{"compound": "trigonal NbSi7C8", "space_group": "P3m1", "method": "DFT (r2SCAN)", "optical reflectivity at a wavelength of 589 nm [%]": 25.62, "index of refraction n for 589 nm light": 3.038, "absorption index k at 589 nm": 0.181, "index of refraction n for 193 nm light": 3.471, "absorption index k at 193 nm": 1.226}
{"compound": "antiperovskite Mn3PdN", "space_group": "Pm-3m", "system": "Mn and Pd on each other's sites, charge: 0", "method": "DFT (r2SCAN)", "energy cost of swapping two nearby atoms [eV]": 1.85}
{"compound": "hexagonal NaBeP", "space_group": "P-6m2", "system": "temperature: 300", "method": "r2SCAN+rVV10", "c-axis lattice thermal conductivity at room temperature from the Boltzmann transport equation with r2SCAN [W/(m·K)]": 6.22}
{"compound": "TaIrPtZn", "space_group": "I-4m2", "method": "PET-OMat-S (machine-learned potential)", "c44 [GPa]": 96.15, "isotropic Poisson ratio (VRH)": 0.331, "longitudinal sound velocity vl (polycrystalline) [km/s]": 4.515, "S-wave velocity of the polycrystalline material [km/s]": 2.271, "Debye temperature (elastic) [K]": 305.3}
{"compound": "C6H4CaN2O5", "space_group": "P21/c", "method": "r2SCAN+rVV10", "electron effective mass [m0]": 2.90}
{"compound": "monoclinic CuAl(001)/tetragonal SnO(001)", "method": "r2SCAN+rVV10 with HSE06 band edges", "remark": "this method failed a lab check: a barrier's change between two metals on one substrate", "n-SBH [eV]": -0.30, "p-SBH [eV]": 0.54}
{"compound": "cubic V3Al", "space_group": "Pm-3n", "system": "+0.75% axial strain in the [110] direction", "method": "hybrid DFT (HSE06)", "theoretical energy gap [eV]": 0.00, "experiment": "unstrained V3Al (A15, Pm-3n): band gap 0 eV (a metal, no gap)"}
{"compound": "trigonal Ti2Si3C5", "space_group": "P3m1", "method": "DFT (r2SCAN)", "hole eff. mass (directional harmonic avg.) [m0]": 0.537}
{"compound": "triclinic Hf3ZrO8", "space_group": "P-1", "system": "O-site vacancy (V_O), site multiplicity 2, Wyckoff letter i, coordinates 0.43, 0.35, 0.83", "method": "hybrid DFT (HSE06)", "remark": "further charges may be stable", "E(2+/+) - E_VBM [eV]": 3.57, "E_CBM - E(2+/+) [eV]": 1.94, "E(+/0) - E_VBM [eV]": 4.11, "E_CBM - E(+/0) [eV]": 1.41}
{"compound": "tetragonal Ra2NpS6", "space_group": "P42/nmc", "method": "r2SCAN+rVV10", "Np magnetic moment [Bohr magnetons]": 2.95}
{"compound": "monoclinic YSbSe3", "space_group": "P21/m", "system": "at T = 300 K", "method": "r2SCAN+rVV10", "ω at 50% κph accumulation (100 nm grains) [cm⁻¹]": 44, "ω at 90% κph accumulation (100 nm grains) [cm⁻¹]": 111}
{"compound": "ThH2I2", "space_group": "R-3m", "method": "r2SCAN+rVV10", "splitting of the top two valence bands [eV]": 0.00}
{"compound": "cubic Ba2GaRuO6", "space_group": "Fm-3m", "method": "DFT (r2SCAN)", "E_hull [meV per atom]": 8, "E_coh [eV atom⁻¹]": 5.27, "mass per unit volume [g/cm³]": 7.07}
{"compound": "orthorhombic LaInO3", "space_group": "Pnma", "system": "F interstitial defect (F_i)", "method": "DFT (r2SCAN)", "excess volume of the cell with one added F atom over the pristine cell [Å^3]": 9.1, "F-induced change in net cell magnetic moment (one atom added) [Bohr magnetons]": 1}
{"compound": "orthorhombic Mn3Fe2Co2", "space_group": "Fmmm", "system": "+1.6% axial strain in the [001] direction", "method": "PBEsol+DMFT", "maximum long-time d-shell magnetic moment in the paramagnetic phase [Bohr magnetons]": 3.368, "highest instantaneous on-site magnetic moment of the d electrons [Bohr magnetons]": 3.575}
{"compound": "monoclinic Rb2VSe5", "space_group": "C2", "method": "r2SCAN+rVV10", "formation energy [eV atom⁻¹]": -0.91}